Calculated properties

| formula | space group | system | theory | remark | result |
|---|---|---|---|---|---|
| Fe5Al | P4/mmm | - | r2SCAN | - | average volume per atom 12.0 Å³/atom |
| MnSe2 (manganese diselenide) | No. 58 | - | r2SCAN | - | current spin polarization along the optimal direction 39 %; largest altermagnetic splitting between spin-up and spin-down bands 0.44 eV; mean altermagnetic spin-splitting energy ⟨ΔE⟩ 0.072 eV; altermagnetic (AM) stabilisation energy ΔE = min(E_non-AM) − min(E_AM) 21.7 meV per magnetic atom |
| VO(PO4) | P4/n | - | r2SCAN+rVV10 with HSE06 band edges | only lower bounds | p-type Fermi-level pinning energy relative to the valence band maximum 1.32 eV; n-type doping limit below the CBM -0.88 eV |
| Mg2PbCl6 | No. 162 | biaxial ε_∥ = +1.5%, (0001) plane | HSE06+BSE | - | E_B of the lowest-lying direct exciton 0.800 eV; excitation energy of the lowest-lying bright excitonic state 4.457 eV; BSE refractive index at 589 nm 2.077 |
| Ta3N5 (tantalum(V) nitride) | No. 63 | substitutional Ni on the Ta site (Ni_{Ta}), Wyckoff site 8f, x = 0, y = 0.13, z = 0.56 | r2SCAN with HSE06 band edges | further charges may be stable | unpaired-spin count for q = -1 0.00; unpaired-spin count for q = -2 1; unpaired-spin count for q = -3 2 |
| Sr5Ag2O8 | No. 139 | - | r2SCAN | - | convex hull distance ΔE_hull 0.0 meV/atom; E_coh 4.62 eV atom⁻¹; crystal density 5.78 g/cc |
| HgIn4P4S | No. 160 | substitutional Sn on the In site (Sn_{In}), Wyckoff position 3a (0, 0, 0.4) | r2SCAN+rVV10 with HSE06 band edges | - | (0/+1) defect level above the top of the valence band 1.16 eV; donor ionization energy (0/+1) 0.01 eV |
| MgTi8S16 | No. 164 | - | r2SCAN+rVV10 | - | volume-normalised absorption cross-section of a small spherical particle in water over 400–700 nm 15 μm²/μm³; volume-normalised absorption cross-section of a small spherical particle in water over 700–1350 nm 3.9 μm²/μm³ |